formula	space group	functional	result	observed
Ag2HPO4	P3112	r2SCAN	energy above the convex hull 4 meV atom⁻¹; cohesive energy of the solid 4.21 eV atom⁻¹; calculated density 5.21 g/cm³	-
SnCdTl2Se4	I-42m, tetragonal	r2SCAN+rVV10	energy above the convex hull 0.0 meV atom⁻¹; cohesive energy of the solid 3.10 eV atom⁻¹; calculated density 7.12 g/cm³; E_form (SOC) -0.523 eV atom⁻¹	density = 7.144 g/cm³ (α, tetragonal, calculated from X-ray lattice parameters)